Calculated properties

Task: estimate the AM05 result for Ti [P6/mmm].
Answer: unit cell volume (3 atoms) 49.27 Å³

Task: estimate the r2SCAN result for InAl2Co4Mn [Pmmm] (remark: doubtful).
Answer: unit-cell volume 99.94 Å³ and number of atoms in the cell 8

Task: estimate the PBEsol result for Zr2HfN4 [Imma].
Answer: conventional cell volume (Z = 4) 370.7 Å³

Task: estimate the LDA result for Al3Se2S2 [C2/m].
Answer: unit cell volume 255.5 Å³, number of atoms in the cell 14 and volume per atom 18.25 Å³

Task: estimate the PET-OMat-S (machine-learned potential) result for SnAs2Se4 [I-4m2].
Answer: unit cell volume 350.0 Å³, number of formula units Z 2 and volume per atom 25.00 Å³

Q: What does N12 give for mercury telluride (HgTe) [Pmmn]?
A: The unit cell volume is 464.5 Å³ and the number of atoms in the cell is 12.

Q: What does r2SCAN give for lithium holmium tetraphosphate (LiHoP4O12) [C2/c]?
A: The cell volume (Z = 4) is 876.2 Å³.

Task: estimate the LDA result for copper (Cu) [Fd-3m] (remark: doubtful).
Answer: unit-cell volume 278.6 Å³ and number of atoms in the cell 24